Computed values

Mg8Ga15AlSi8As32 in No. 82 was studied in r2SCANh, where its magnetic moment equals 0.00 μB/formula unit.
Within r2SCAN+rVV10, Ra2NiCl6 in No. 225 is found to have a magnetic moment of 0.00 μB/formula unit.
YNiBN in P4/nmm was studied in r2SCAN+rVV10, where its magnetic moment equals 0.00 μB/formula unit.
Within r2SCAN+D4, 1T'-TaTe2 in C2/m is found to have a magnetic moment of 0.00 μB/formula unit.